r²SCAN predicts that Au7Ga2 with 2/21 of the Au sublattice occupied by Cu and 2/6 of the Ga sublattice by In has a relative volume change upon formation from the pure elements of -4.89 %, a formation enthalpy of -0.0866 eV/atom and an energy above the convex hull of competing phases of 0.029 eV/atom.
r²SCAN predicts that Ca3Co4P4 (I-43m, cubic) has an E_above_hull of 42 meV atom⁻¹, a cohesive energy (E_coh) of 4.36 eV atom⁻¹, a DOS at the Fermi level of 0.29 per eV per atom, a bare electronic specific heat coefficient γ of 7.6 mJ/(mol K²) and a volumetric mass density of 4.71 g/cm^3.
PBEsol+DMFT gives Nb6AlSn (Pm-3, cubic) an electronic specific heat coefficient Cel/T of 35.696 mJ/(mol K²).
r²SCAN predicts that Hf2AuAl2 (C2/m, monoclinic) has an E_above_hull of 53 meV atom⁻¹, a cohesive energy (E_coh) of 5.18 eV atom⁻¹, a DOS at the Fermi level of 0.36 per eV per atom, a bare electronic specific heat coefficient γ of 4.20 mJ/(mol K²), a volumetric mass density of 10.86 g/cm^3 and a ΔHf (incl. SOC) of -0.537 eV atom⁻¹.